DFT results

HSE06 hybrid DFT predicts that BaAu2SiSe4 (C2221) (carriers: electrons) has an electron mass in HSE06, in the lightest direction of 0.27 mₑ, an electron mass in HSE06, in the heaviest direction of 0.49 mₑ, an assured density-of-states mass of the electrons in HSE06 of 0.32 mₑ, a complexity factor of the electrons in HSE06 of 1, an assured complexity factor of the electrons in HSE06 of 1 and a least vertical distance from the electrons' band to the next, near its edge, in HSE06 of 0.91 eV.
r2SCAN+D4 gives monoclinic niobium molybdenum telluride (Nb2Mo3Te10) (C2/m) a volume of 26.3 Å³ per atom.
r2SCAN+U predicts that orthorhombic barium bismuth cobalt oxide (Ba2BiCoO5) (Cmc2_1) has a hole mass (along b) of 4.8 m_e, a hole mass (along a) of 11 m_e and a hole mass (along c) of 29 m_e.
r2SCAN+rVV10 with HSE06 band edges predicts that S-site N (NS) in triclinic RbSbS2 (P-1) (site 2i at 0.29 0.38 0.62, in the growth that favours it most) has a formation energy with Fermi level in mid gap of 2.58 eV.